When LiGaBr3 (P21/m) is calculated with r2SCAN+rVV10, the vibrational entropy at 50 K is 37.0 J/(mol K), the vibrational entropy at 100 K is 87.0 J/(mol K), the vibrational entropy at 200 K is 158.5 J/(mol K), the vibrational entropy at 298 K is 205.0 J/(mol K), the vibrational entropy at 600 K is 290.0 J/(mol K) and the vibrational entropy at 1000 K is 353.0 J/(mol K).

When cubic Sr3Ir4Ga4 (I-43m) is calculated with DFT (r2SCAN), the vibrational entropy at 50 K is 59 J/(mol K), the vibrational entropy at 100 K is 169 J/(mol K), the vibrational entropy at 200 K is 329 J/(mol K), the vibrational entropy at 298 K is 432 J/(mol K), the vibrational entropy at 600 K is 619 J/(mol K) and the vibrational entropy at 1000 K is 759 J/(mol K).

We ran r2SCAN+U on NiMn4O8 (C2/m) and found that its vibrational entropy at 50 K is 9 J/(mol K), its vibrational entropy at 100 K is 38 J/(mol K), its vibrational entropy at 200 K is 120 J/(mol K), its vibrational entropy at 298 K is 200 J/(mol K), its vibrational entropy at 600 K is 390 J/(mol K) and its vibrational entropy at 1000 K is 546 J/(mol K).

When orthorhombic CaAl2Se4 (Cccm) is calculated with r2SCAN+rVV10, the vibrational entropy at 50 K is 28.0 J/(mol K), the vibrational entropy at 100 K is 82.6 J/(mol K), the vibrational entropy at 200 K is 170.1 J/(mol K), the vibrational entropy at 298 K is 231.0 J/(mol K), the vibrational entropy at 600 K is 347.2 J/(mol K) and the vibrational entropy at 1000 K is 435.4 J/(mol K).